Calculated properties

## tetragonal Li2CuVS4 [P-42m, No. 111]
r²SCAN results
bulk modulus: 19 GPa

## tetragonal La2Cu2AsO2Se [P4mm, No. 99]
r²SCAN results
bulk modulus: 80 GPa

## orthorhombic Sr2Mg2SeS3 [Pmm2, No. 25]
PET-OMat-S (machine-learned potential) results
bulk modulus: 50 GPa

## CsCl-type ScZn
r²SCAN results
bulk modulus: 83 GPa

## monoclinic Fe3Co3Ni2 [P2/c, No. 13], 2/2 superlattice
PET-OMat-S (machine-learned potential) results
bulk modulus: 168 GPa

## tetragonal Zr3Te2 [I4/mmm, No. 139]
r²SCAN results
bulk modulus: 41 GPa

## Na2AcLuSe4 [P2/m]
GGA-PBEsol results
bulk modulus: 37 GPa

## tetragonal AuZn2AlTe4 [I-42m, No. 121]
HSE results
bulk modulus: 51 GPa

## monoclinic MgAlF5 [C2/c, No. 15]
r²SCAN results
bulk modulus: 62 GPa

## tetragonal K4OBr2 [I4/mmm, No. 139]
r²SCAN results
bulk modulus: 18 GPa

## tetragonal LaCu2Ga2 [P4/nmm, No. 129]
r²SCAN results
bulk modulus: 93 GPa

## tetragonal Sc2RhPt [P4/mmm, No. 123]
MACE-MPA-0 (machine-learned potential) results
bulk modulus: 135 GPa

## monoclinic Pd2CuAg6 [C2/m, No. 12]
r²SCAN results
bulk modulus: 123 GPa

## HgP [R-3m]
r²SCAN results
bulk modulus: 27 GPa

## cubic La6YTe8 [Fm-3m, No. 225]
r2SCAN+rVV10 results
bulk modulus: 52 GPa

## tetragonal LaPt2GaSi [P4/nmm, No. 129]
r²SCAN results
bulk modulus: 142 GPa

## Au4BiSb3 [Pm-3m]
r²SCAN results
bulk modulus: 90 GPa

## Al5P2SbAs2 [C2]
GGA-PBEsol results
bulk modulus: 73 GPa

## monoclinic Hf4S [P2/c, No. 13]
r²SCAN results
bulk modulus: 122 GPa

## tetragonal Y5Ir2Pb [I4/mcm, No. 140]
r²SCAN results
bulk modulus: 64 GPa

## tetragonal MoCr7 [I4/mmm, No. 139], at 6 GPa
r²SCAN results
bulk modulus: 298 GPa

## cubic Sc3Te3Se [I4_132, No. 214]
r2SCAN+rVV10 results
bulk modulus: 53 GPa

## rhombohedral Sr9Ca17BeO27 [R3m, No. 160]
r²SCAN results
bulk modulus: 101 GPa

## La2ScGe2 [Immm]
r²SCAN results
bulk modulus: 66 GPa